Simulation summary

HSE06+BSE gives Hf1 O8 W2 (space group P-3m1, no. 164) (+0.8% (0001) biaxial strain) an Eb (lowest direct exciton) of 1.383 eV, an energy of the first bright exciton of 4.069 eV and an index of refraction n at a wavelength of 589 nm accounting for electron-hole attraction of 1.985. DFT-r2SCAN predicts that a random solid solution of AgAlxGa1−xSe2 (x = 0.75) (space group I-42d, no. 122) has an atomic volume of 24.7 A^3/atom. DFT-r2SCAN gives Au2 Ga1 Sr1 Zn1 (space group I-4m2, no. 119) a DOS at EF with SOC of 0.45 per eV per atom. DFT-r2SCAN gives Ge1 La1 Sn1 (space group Cmcm, no. 63) an average La Bader charge of 1.45 e, an average Sn Bader charge of -0.51 e and an average Ge Bader charge of -0.94 e. HSE06 + SOC predicts that mobile electrons in cubic perovskite CsPbF3 has a thermoelectric power at 900 K and a carrier density of 1e+18 cm⁻³ of -520 μV K⁻¹, a thermoelectric power at 900 K and a carrier density of 1e+19 cm⁻³ of -324 μV K⁻¹ and a thermoelectric power at 900 K and a carrier density of 1e+20 cm⁻³ of -147 μV K⁻¹. DFT-r2SCAN gives Ba1 Mn1 Pr2 S5 (space group I4/mcm, no. 140) an average spin moment per Mn atom including induced moments of 4.96 μB. DFT-r2SCAN gives Ba1 Mg1 P1 Sb1 Sr1 (space group Cmc2_1, no. 36) a powder SHG coefficient of 12.9 pm/V, a maximum SHG coefficient d for parallel pump and harmonic polarizations of 30.7 pm/V and a Miller's ratio of 0.038 pm/V. r²SCAN+U+rVV10 predicts that Br6 In3 Ti1 (space group P2_1/c, no. 14) has an electric field gradient Vzz at Ti of 7.37 ×10²¹ V/m², an electric field gradient asymmetry η at the titanium nucleus of 0.16, a Ti quadrupolar coupling constant CQ (absolute value) of 44.0 MHz and a highest Ti NQR frequency of 9.41 MHz. DFT-r2SCAN predicts that BaCa4Co2N4 (space group P4/ncc) (at 600 K) has a phonon thermal conductivity in the a direction inside one 100 nm grain of 1.4 W/mK, a b-axis lattice thermal conductivity of a single 100 nm grain of 1.4 W/mK and a lattice thermal conductivity along the c axis within a single 100 nm grain of 2.3 W/mK. DFT-r2SCAN predicts that Ir5 Th1 (space group P6/mmm, no. 191) has a ħω_p of 4.91 eV, an RMS Fermi velocity of 3.97 ×10⁵ m/s, a resistivity–mean free path product (ρλ) of 8.96 ×10⁻¹⁶ Ω m², a lowest Drude plasma frequency of 4.38 eV, an ωp,max of 5.83 eV and a figure of merit ρλ along the optimal transport axis of 6.84 ×10⁻¹⁶ Ω m². r²SCAN+rVV10 predicts that Au1 Cl6 I1 (space group P-1, no. 2) has a calculated minimum vertical gap between the valence and conduction bands of 1.07 eV and a calculated fundamental gap including spin–orbit effects of 0.87 eV. DFT-r2SCAN predicts that La1 Ni2 Sb1 Sn1 (space group P4/nmm, no. 129) has a partial DOS of Sb 5p states at EF per eV and Sb atom of 0.33.